Ag2SnTeO6 (R3) by RS-DDH+SOC -> computed bandgap 2.41 eV
rhombohedral Mo2VTi2 (R-3m, rhombohedral), hafnium atom occupying a titanium lattice site, 1 of 14 replaced by DFT-PBEsol -> substitution energy 0.43 eV
Ba2PdHfO6 (Fm-3m), electrons by r2SCAN+SOC -> Seebeck coefficient S at T = 300 K and doping concentration 1e+18 cm⁻³ -651 μV/K, Seebeck coefficient S at T = 300 K and doping concentration 1e+19 cm⁻³ -453 μV/K, Seebeck coefficient S at T = 300 K and doping concentration 1e+20 cm⁻³ -257 μV/K, Seebeck coefficient S at T = 300 K and doping concentration 1e+21 cm⁻³ -93 μV/K
orthorhombic Ba2Ge5N8 (Pmn2_1, orthorhombic) by DFT-r2SCAN -> modulus of rigidity (G) 69.2 GPa, Young modulus 177 GPa, transverse contraction ratio 0.28, theoretical density 5.74 g/cm^3, hydrostatic bulk modulus 133 GPa, universal elastic anisotropy (AU) 0.34
orthorhombic LiBH4 (Pnma, orthorhombic) by DFT-r2SCAN -> computed Eg^dir 7.61 eV
Ge3Te2Se (P3m1), holes by HSE06+SOC -> maximum PF/τ at 300 K with a Seebeck coefficient of at least 100 μV/K in magnitude 9.4 ×10¹⁰ W/(m K² s), maximum PF/τ at 600 K with a Seebeck coefficient of at least 100 μV/K in magnitude 34 ×10¹⁰ W/(m K² s)
triclinic CH2N4 (P1, triclinic) by r2SCAN+rVV10 -> electron effective mass for density of states calculations 2.2 m₀, conduction band effective density of states Nc at 300 K 8.4e+19 cm⁻³, energy difference between the first and second conduction bands 1.64 eV, mh* 6.6 m₀, DOS effective mass m*_DOS (holes) 16 m₀, effective density of states in the valence band at 300 K 1.6e+21 cm⁻³
monoclinic YTb2CeN4 (P2/m, monoclinic) by DFT-r2SCAN (remark: 4f levels left out) -> computed bandgap 0.00 eV
MgSbBr6 (R-3m) by r2SCAN+rVV10 -> computed bandgap 0.00 eV
orthorhombic PtPd5Mg6 (Cmmm, orthorhombic) by DFT-r2SCAN (remark: elastically unstable) -> single-crystal elastic constant C11 188 GPa, single-crystal elastic constant C12 44.5 GPa, single-crystal elastic constant C13 90.0 GPa, single-crystal elastic constant C22 186 GPa, single-crystal elastic constant C23 90.2 GPa, single-crystal elastic constant C33 154 GPa
tetragonal In2Ba3O5Cl2 (I4/mmm, tetragonal) by DFT-r2SCAN -> computed bandgap 2.18 eV
(100)-oriented orthorhombic InAuCa surface (Pnma, orthorhombic), 3.6 Å thick layer by r2SCAN+D4 -> E_vac − EF 2.86 eV